1. Sr2GaTaO6 (space group C2/m): DFT (PBEsol) conventional cell volume 243.4 Å³, number of atoms in the cell 20, volume per atom 12.17 Å³
2. Mn3Fe4 (space group I4mm): DFT (PBEsol) (remark: doubtful) cell volume V 145.4 Å³, number of atoms in the cell 14
3. Sn5SiGe2 (space group Cm): r2SCAN meta-GGA unit cell volume 479.0 Å³, number of formula units Z 2
4. AgScSe<sub>2</sub> (space group R3m, #160): r2SCAN meta-GGA volume of the unit cell (hexagonal axes, Z = 3) 285.5 Å³, volume per atom 23.79 Å³
5. TcRhSi2 (space group P21): r2SCAN meta-GGA cell volume V 106.2 Å³, number of atoms in the cell 8
6. CaPdCu4 (space group F-43m): r2SCAN meta-GGA unit cell volume 344.9 Å³, number of atoms in the cell 24
7. ZrTiO<sub>4</sub> (space group C2, #5): DFT (PBEsol) unit cell volume (12 atoms) 153.8 Å³
8. LiCu<sub>2</sub>Si (space group Fm-3m, #225): AM05 cell volume V 183.6 Å³, number of atoms in the cell 16, volume per atom 11.48 Å³
9. CsNaPb<sub>2</sub>Cl<sub>6</sub> (space group P4/mmm, #123): PET-OMat-S+D3(BJ) (machine-learned potential) cell volume 370.1 Å³, number of formula units Z 1, volume per atom 37.01 Å³
10. Li<sub>2</sub>CuSb (space group Cmcm, #63): r2SCAN meta-GGA unit cell volume 277.0 Å³, number of atoms in the cell 16, volume per atom 17.31 Å³
11. α-BaAl<sub>2</sub>Ge<sub>2</sub>: r2SCAN meta-GGA volume of the unit cell 482.2 Å³, number of atoms in the cell 20
12. Zr<sub>15</sub>Co<sub>13</sub>Bi<sub>15</sub> (space group Imm2, #44): r2SCAN meta-GGA volume of the conventional unit cell (Z = 2) 1760 Å³
13. ZrSn2C3 (space group Imm2): PET-OMat-S (machine-learned potential) cell volume (12 atoms) 199.6 Å³
14. KNbCl6 (space group Cc): r²SCAN+rVV10 unit cell volume 938.6 Å³, number of formula units Z 4
15. CoIr (space group P-6m2, #187): r2SCAN meta-GGA unit-cell volume 25.78 Å³, number of formula units Z 1
16. LiNbO3-type ZnGeO<sub>3</sub> (space group R3c, #161): rigid-ion Morse (force field) unit cell volume (hexagonal axes) 283.4 Å³, number of formula units Z 6
17. Ti<sub>3</sub>Fe<sub>2</sub>Ag (space group P4/mmm, #123): DFT (PBEsol) cell volume 82.88 Å³, number of formula units Z 1
18. TiSi5C6 (space group P3m1): r2SCAN meta-GGA cell volume V (12 atoms) 129.4 Å³
19. In2Nb6P3S6 (space group P-62m): r2SCAN meta-GGA volume of the unit cell 330.3 Å³, number of formula units Z 1, volume per atom 19.43 Å³
20. CaScAu<sub>2</sub>Ga<sub>2</sub> (space group P-3m1, #164): DFT (PBEsol) volume of the unit cell (6 atoms) 117.6 Å³
21. Ga5As4P (space group Imm2): MACE-MPA-0 (machine-learned potential) volume of the conventional unit cell 460.8 Å³, number of formula units Z 2
22. InSbO<sub>4</sub> (space group C2/m, #12): DFT (PBEsol) volume of the unit cell (Z = 4) 342.2 Å³
23. MnFeB (space group P6<sub>3</sub>mc, #186): DFT (PBEsol) volume of the unit cell (Z = 2) 52.68 Å³
24. LaNiZn<sub>4</sub> (space group P-6m2, #187): OFR2 unit cell volume (Z = 1) 99.73 Å³, volume per atom 16.62 Å³